{"compound": "Cs4PdPtH4", "space_group": "Cmmm", "method": "PET-OMat-S (machine-learned potential)", "unit cell volume [Å³]": 560.3, "number of atoms in the cell": 20}
{"compound": "Ni5 Se2 Sn1", "space_group": "I4/mmm", "method": "DFT (PBEsol)", "unit cell volume (16 atoms) [Å³]": 240.0}
{"compound": "K2 Li1 Te4 U1", "space_group": "P2/m", "method": "r²SCAN+rVV10", "unit cell volume [Å³]": 273.0, "number of formula units Z": 1}
{"compound": "Cl9 Cs3 Cu1 Mn2", "space_group": "C2/m", "method": "r²SCAN+U+rVV10", "unit cell volume [Å³]": 765.9, "number of atoms in the cell": 30}
{"compound": "Bi2 Cd1 O6 Pb1", "space_group": "R3", "method": "r²SCAN+rVV10", "unit cell volume (hexagonal axes) [Å³]": 448.6, "number of formula units Z": 3}
{"compound": "Al4 S1 Se2 Te1", "space_group": "P3m1", "method": "PBE+D3(BJ)", "unit cell volume (8 atoms) [Å³]": 200.9}
{"compound": "CoFe2O4", "space_group": "Imma", "method": "r²SCAN+U", "unit cell volume (Z = 4) [Å³]": 296.2}
{"compound": "MgZnO2", "space_group": "P-6m2", "method": "rigid-ion Morse (force field)", "unit cell volume (4 atoms) [Å³]": 44.06}
{"compound": "Mg2HfZrO6", "space_group": "P4/mmm", "method": "DFT (LDA)", "unit cell volume [Å³]": 130.8, "number of formula units Z": 1}
{"compound": "ScTaO4 (scandium tantalate)", "space_group": "Cmmm", "method": "DFT (PBEsol)", "unit cell volume [Å³]": 142.0, "number of atoms in the cell": 12}
{"compound": "SrMnP2", "space_group": "P4/nmm", "method": "PET-OMat-S (machine-learned potential)", "remark": "not the ground state", "unit cell volume (8 atoms) [Å³]": 152.4}
{"compound": "Al6 Cu1 Ir1", "space_group": "P4/mmm", "method": "MACE-MPA-0 (machine-learned potential)", "unit cell volume (8 atoms) [Å³]": 115.8}
{"compound": "CrCmO4Cl", "space_group": "C2/m", "method": "DFT (r2SCAN)", "unit cell volume [Å³]": 476.3, "number of atoms in the cell": 28}
{"compound": "Co1 Pd2 Rh2", "space_group": "I4/mmm", "method": "MACE-MPA-0 (machine-learned potential)", "unit cell volume [Å³]": 141.4, "number of formula units Z": 2}
{"compound": "Ag3 La2 Pt3", "space_group": "Amm2", "method": "DFT (PBEsol)", "unit cell volume [Å³]": 328.4, "number of formula units Z": 2, "volume per atom [Å³]": 20.53}
{"compound": "Mn4 Nb1 W1", "space_group": "P-3m1", "method": "PET-OMat-S (machine-learned potential)", "unit cell volume (Z = 2) [Å³]": 153.4}
{"compound": "Mn1 Ni1 Sn1", "space_group": "P6_3/mmc", "method": "DFT (r2SCAN)", "unit cell volume [Å³]": 91.59, "number of atoms in the cell": 6}
{"compound": "Hf2 K1 Lu1 O6", "space_group": "P2_1/m", "method": "DFT (PBE)", "unit cell volume (20 atoms) [Å³]": 264.6}
{"compound": "hexagonal germanium dioxide", "method": "rigid-ion Morse (force field)", "unit cell volume [Å³]": 149.6, "number of formula units Z": 3}
{"compound": "Ba2 O6 Pb1 Ti1", "space_group": "P4/mmm", "method": "DFT (PBEsol)", "unit cell volume (Z = 1) [Å³]": 140.5, "volume per atom [Å³]": 14.05}
{"compound": "As2 Cd4 Rb1 Sn1", "space_group": "R-3m", "method": "DFT (PBEsol)", "unit cell volume (hexagonal axes) [Å³]": 659.0, "number of formula units Z": 3}
{"compound": "Ac1 Ga1 Li2", "space_group": "Fm-3m", "method": "r²SCAN+rVV10", "unit cell volume [Å³]": 355.4, "number of atoms in the cell": 16}
{"compound": "Na4 Se4 Ti1", "space_group": "P-42_1c", "method": "HSEsol", "unit cell volume (18 atoms) [Å³]": 458.6}
{"compound": "Ge2Sb2Te5", "space_group": "Cm", "method": "WC", "unit cell volume (Z = 2) [Å³]": 553.7}